Simulation summary

A15 V3Ga (space group Pm-3n), on the lattice of V3Al; DFT-PBEsol; lowest optical phonon at the zone centre (negative if imaginary) 110.5 cm⁻¹
NbNiGe (space group I4/mmm); MACE-MPA-0 (machine-learned potential); lowest optical phonon at the zone centre (negative if imaginary) 97.79 cm⁻¹
Ta₂SiP₃ (space group P-4m2); MACE-MPA-0 (machine-learned potential); lowest optical phonon at the zone centre (negative if imaginary) 75.90 cm⁻¹
InGa₂AlSb₄ (space group P-42m), (001) in-plane biaxial strain of -1%; SevenNet-l3i5 (machine-learned potential); lowest optical phonon at the zone centre (negative if imaginary) 46.80 cm⁻¹
LaIn2BiTe4 (space group P2/m), +1.2% biaxial strain in the (001) plane; DFT (LDA); lowest optical phonon at the zone centre (negative if imaginary) 18.18 cm⁻¹
Ti₂CoAl₃ (space group R-3m), P = 2 GPa; DFT-r2SCAN; lowest optical phonon at the zone centre (negative if imaginary) 119.5 cm⁻¹
Ag₂CuPS₄ (space group I-4); PET-OMAD-S (machine-learned potential); lowest optical phonon at the zone centre (negative if imaginary) 30.64 cm⁻¹
TaNbVN₃ (space group P3); DFT-PBEsol; lowest optical phonon at the zone centre (negative if imaginary) 161.6 cm⁻¹; resistivity from phonons at 300 K (in the basal plane) 22.83 μΩ cm; resistivity from phonons at 300 K (along c) 29.89 μΩ cm; electron-phonon coupling constant λ 0.165; electrons' mean free path at 300 K 15.74 nm
Mg3Zn3S2Te3Se (space group Cm), +2% uniaxial strain along [010]; DFT-PBEsol; lowest optical phonon at the zone centre (negative if imaginary) 35.94 cm⁻¹; mean electronic relative permittivity 6.423; long-wavelength refractive index (mean over directions) 2.534
Ti₂Ag₂Cu₂InAl (space group P-4m2); DFT-PBEsol; lowest optical phonon at the zone centre (negative if imaginary) 40.06 cm⁻¹; resistivity from phonons at 300 K (in the basal plane) 25.70 μΩ cm; resistivity from phonons at 300 K (along c) 24.59 μΩ cm; electron-phonon coupling constant λ 0.310; electrons' mean free path at 300 K 5.536 nm
Nb₃WTi₂C₆ (space group P-3m1); DFT-PBEsol; lowest optical phonon at the zone centre (negative if imaginary) 83.83 cm⁻¹
Zn3Ir (space group I4/mmm), on the lattice of Zn3Al; DFT-HSE06; lowest optical phonon at the zone centre (negative if imaginary) 67.89 cm⁻¹
TaMnIrAl (space group F-43m), +1.5% uniaxial deformation along [111], cell otherwise fixed; DFT-HSE06; lowest optical phonon at the zone centre (negative if imaginary) 168.7 cm⁻¹
MoNb2Si2 (space group P4/mbm); DFT-PBEsol; lowest optical phonon at the zone centre (negative if imaginary) 129.5 cm⁻¹; resistivity from phonons at 300 K (in the basal plane) 34.40 μΩ cm; resistivity from phonons at 300 K (along c) 60.84 μΩ cm; electron-phonon coupling constant λ 0.524; electrons' mean free path at 300 K 3.678 nm
Cs2VI3F (space group Immm), +2% uniaxial strain along [010]; PET-OMat-S (machine-learned potential); lowest optical phonon at the zone centre (negative if imaginary) 23.19 cm⁻¹
Co (space group R-3m); DFT-PBEsol; lowest optical phonon at the zone centre (negative if imaginary) 136.8 cm⁻¹
TaMoIr₁₀ (space group C2/m); SevenNet-0 (machine-learned potential); lowest optical phonon at the zone centre (negative if imaginary) 42.79 cm⁻¹
Rb₃TeF (space group Pm-3m), (001) in-plane biaxial strain of +3%; DFT-HSE06; lowest optical phonon at the zone centre (negative if imaginary) 38.70 cm⁻¹
ScGaN2 (space group P3m1), -1.5% uniaxial strain along [1-100]; DFT-PBEsol; lowest optical phonon at the zone centre (negative if imaginary) 141.6 cm⁻¹
CsKNa₂Te₂ (space group P4mm), (110) in-plane biaxial strain of +1.2%; DFT-PBEsol; lowest optical phonon at the zone centre (negative if imaginary) 48.09 cm⁻¹
BaAu2Ga (space group R-3m); DFT-PBEsol; lowest optical phonon at the zone centre (negative if imaginary) 61.62 cm⁻¹; resistivity from phonons at 300 K (in the basal plane) 18.89 μΩ cm; resistivity from phonons at 300 K (along c) 133.7 μΩ cm; electron-phonon coupling constant λ 0.718; electrons' mean free path at 300 K 5.523 nm
BiSbSe₃ (space group C2/m); SG4; lowest optical phonon at the zone centre (negative if imaginary) -74.03 cm⁻¹
CaPbHf2O6 (space group Imm2), +3% biaxial strain in the (100) plane; DFT-PBEsol; lowest optical phonon at the zone centre (negative if imaginary) -44.02 cm⁻¹; mean electronic relative permittivity 5.459; long-wavelength refractive index (mean over directions) 2.336
MgGeN₂ (space group I-42d); SG4; lowest optical phonon at the zone centre (negative if imaginary) 248.8 cm⁻¹; mean electronic relative permittivity 5.137; long-wavelength refractive index (mean over directions) 2.267; birefringence (extraordinary less ordinary index) 0.092
SrNa₂SiS₃Se (space group P1), same cell size and shape as SrAg₂SiS₃Se; DFT-r2SCAN; lowest optical phonon at the zone centre (negative if imaginary) 22.44 cm⁻¹
ZrPt2Se6 (space group P-3m1), at 8 GPa; GFN1-xTB (tight binding); lowest optical phonon at the zone centre (negative if imaginary) 25.43 cm⁻¹
C₅H₁₁NO₂ (space group P2₁/c), P = 4 GPa; MACE-MPA-0+D3(BJ) (machine-learned potential); lowest optical phonon at the zone centre (negative if imaginary) 36.97 cm⁻¹
Al₅P₂As₃ (space group I-4m2); GFN1-xTB (tight binding); lowest optical phonon at the zone centre (negative if imaginary) 54.03 cm⁻¹
Ti₄S₅Se₃ (space group Pm), same cell size and shape as Zr₄S₅Se₃; r2SCAN+rVV10; lowest optical phonon at the zone centre (negative if imaginary) -68.68 cm⁻¹
PdSiGe (space group Pmn2₁); DFT-r2SCAN; lowest optical phonon at the zone centre (negative if imaginary) 63.07 cm⁻¹
RbKPdBr₄ (space group Pmmm); DFT-r2SCAN; lowest optical phonon at the zone centre (negative if imaginary) 50.60 cm⁻¹
WRe₂S₂Se₄ (space group Cm); PET-OMat-S+D3(BJ) (machine-learned potential); lowest optical phonon at the zone centre (negative if imaginary) 73.75 cm⁻¹